First-principles data

InAg2Gd [P4/mmm, No. 123], 67% unlike-species pairs, P4/mmm ordering by DFT-HSE06 (remark: doubtful: it includes the strain energy of another functional's geometry) → energy relative to the Fm-3m order 174.0 meV/atom
GaRu2V [Pm-3m, No. 221] by DFT-PBEsol → energy relative to the Fm-3m order 34.00 meV/atom